Task: estimate the PBEsol result for LaHg3Al [I4mm] ((001)-plane biaxial strain: +1%, cell clamped out of plane).
Answer: lowest zone-centre optic mode frequency (negative when imaginary) 30.97 cm^-1

Task: estimate the HSEsol result for La3Ga2 [I4/mmm] ((001)-plane biaxial strain: +3%, cell clamped out of plane).
Answer: lowest zone-centre optic mode frequency (negative when imaginary) 41.33 cm^-1

Q: What does rVV10 give for AlBr2I [P-1] (P = 6 GPa)?
A: The lowest zone-centre optic mode frequency (negative when imaginary) is 60.20 cm^-1.

Q: What does PBEsol give for BaLaPd2P2 [P-3m1] (at 6 GPa)?
A: The lowest zone-centre optic mode frequency (negative when imaginary) is 79.17 cm^-1.

Task: estimate the r²SCAN result for MgSc2SeS2Te [P1].
Answer: lowest zone-centre optic mode frequency (negative when imaginary) 59.15 cm^-1, mean electronic dielectric constant ε_∞ 4.993 and long-wavelength refractive index n_∞ averaged over polarisation directions 2.235

Q: What does MACE-MPA-0 (machine-learned potential) give for Ni4AgSb [C2/m]?
A: The lowest zone-centre optic mode frequency (negative when imaginary) is 51.60 cm^-1.

Task: estimate the HSE12 result for AgPt [P4/nmm] (on the lattice of RuPt).
Answer: lowest zone-centre optic mode frequency (negative when imaginary) 108.0 cm^-1

Q: What does PBEsol give for delafossite CuAlO2 [R-3m] (-3% (11-20) biaxial strain)?
A: The lowest zone-centre optic mode frequency (negative when imaginary) is 141.8 cm^-1, the average κ_L at room temperature is 66.92 W/(m K), the phonon thermal conductivity perpendicular to the c-axis at room temperature is 63.91 W/(m K), the lattice thermal conductivity parallel to c (300 K) is 72.95 W/(m K) and the Tr(κ_L)/3 at room temperature with zero isotopic mass variance is 68.11 W/(m K).
In experiments on unstrained CuAlO2 (delafossite, R-3m), the thermal conductivity is 3.5 W/(m K) (298 K) and the thermal conductivity is 3.5 W/(m K) (298 K, bulk material).

Q: What does HSE06 give for Cd5ZnSSe5 [R3] ((0001)-plane biaxial strain: +1%, cell clamped out of plane)?
A: The lowest zone-centre optic mode frequency (negative when imaginary) is 41.18 cm^-1.

Q: What does PBEsol give for Ca2CdH6 [Fm-3m]?
A: The lowest zone-centre optic mode frequency (negative when imaginary) is -482.3 cm^-1.

Q: What does r²SCAN give for full-Heusler MnCo2Sn (shear strain of +1.12% between the [110] and [001] directions)?
A: The lowest zone-centre optic mode frequency (negative when imaginary) is 206.0 cm^-1.

Task: estimate the PBEsol result for V4CN [C2/m].
Answer: lowest zone-centre optic mode frequency (negative when imaginary) 220.9 cm^-1, dimensionless electron–phonon coupling λ_el-ph 0.299 and electronic mean free path at room temperature 6.929 nm

Task: estimate the r²SCAN result for SiC [I2_12_12_1] (P = 15 GPa).
Answer: lowest zone-centre optic mode frequency (negative when imaginary) 239.9 cm^-1

Q: What does HSE06 give for Y3CuZn2 [P-3m1]?
A: The lowest zone-centre optic mode frequency (negative when imaginary) is 66.38 cm^-1.

Q: What does MACE-MPA-0 (machine-learned potential) give for NbMnPtAl [F-43m]?
A: The lowest zone-centre optic mode frequency (negative when imaginary) is 127.9 cm^-1.

Q: What does PET-MAD-S 1.6 (machine-learned potential) give for Hf2GaC [R-3m]?
A: The lowest zone-centre optic mode frequency (negative when imaginary) is 105.8 cm^-1.

Q: What does HSE06 give for PdNi2Ga [P4/mmm] (+1.6% (110) biaxial strain) (remark: doubtful: it relaxed to a cell whose proportions differ from the given one's by over 8%)?
A: The lowest zone-centre optic mode frequency (negative when imaginary) is 101.0 cm^-1.

Task: estimate the PBEsol result for In4N2PAs [I-4].
Answer: lowest zone-centre optic mode frequency (negative when imaginary) 68.06 cm^-1

Task: estimate the MACE-MPA-0 (machine-learned potential) result for Ta2Co2Ir3Rh [Fmmm].
Answer: lowest zone-centre optic mode frequency (negative when imaginary) 50.09 cm^-1

Task: estimate the PET-MAD-S 1.6 (machine-learned potential) result for Cs2Li3At5 [C2/m] (remark: doubtful: it relaxed to a cell whose proportions differ from the given one's by over 8%).
Answer: lowest zone-centre optic mode frequency (negative when imaginary) -37.46 cm^-1

Task: estimate the PBEsol result for CsCl2 [I4/mmm] (uniaxial strain ∥ [100]: -1%).
Answer: lowest zone-centre optic mode frequency (negative when imaginary) 20.01 cm^-1, mean electronic dielectric constant ε_∞ 3.231 and long-wavelength refractive index n_∞ averaged over polarisation directions 1.798

Task: estimate the rVV10 result for Sn4TiS4Se6 [P3m1] (+2.25% biaxial strain in the (0001) plane).
Answer: lowest zone-centre optic mode frequency (negative when imaginary) -87.32 cm^-1

Task: estimate the rVV10 result for MoTiSe2Te2 [P2/m].
Answer: lowest zone-centre optic mode frequency (negative when imaginary) 82.13 cm^-1

Q: What does optPBE-vdW give for 1T-PdSe2 [P-3m1] (at 2 GPa)?
A: The lowest zone-centre optic mode frequency (negative when imaginary) is 106.8 cm^-1.